Calculated properties

r2SCAN+rVV10 gives Fr2Cu2HfSe4 (C222) a conventional cell volume of 516.4 Å³ and a number of formula units Z of 2.